First-principles data

We ran r2SCAN+rVV10 on InCdCsAs2 (C2/m) and found that its E_hull is 30 meV per atom, its cohesive energy Ec is 2.63 eV/atom and its ρ is 5.21 g/cm³.

When CuSbSn (F-43m) is calculated with r2SCAN meta-GGA (remark: doubtful: the k-mesh, or the interpolation on it, may be too coarse), the orientation-averaged linear thermal expansion coefficient αL(300 K) is 19.91 ×10⁻⁶ K⁻¹ and the Gruneisen gamma at 300 K is 2.405.

When Sn4CrCa7Se16 (C2/m) is calculated with HSEsol, the max. atomic moment is 3.00 Bohr magnetons and the magnetization is 0.04 T.

When CuGeO3 (R-3) is calculated with r2SCAN meta-GGA, the cV(298 K) is 0.493 J g⁻¹ K⁻¹.

When PtSrGe (P213) is calculated with r2SCAN meta-GGA, the average Sr Bader charge is 1.42 e, the average Pt Bader charge is -1.38 e and the average Ge Bader charge is -0.04 e.

We ran r2SCAN meta-GGA on SnV4C2Sb (P-6m2) and found that its magnetization is 0.013 T and its spin polarisation P(EF) is -15 %.

We ran DFT (PBEsol) on Al4GeO8 (C2/m) (+2% [100] uniaxial strain) and found that its softest optical mode frequency at q = 0 (negative if unstable) is 165.8 1/cm, its orientationally averaged electronic relative permittivity εr,∞ is 3.255 and its directionally averaged long-wavelength refractive index is 1.804.

We ran r2SCAN meta-GGA on Pd7As (Fm-3m) and found that its Vzz at the As nucleus is 0.00 ×10²¹ V/m².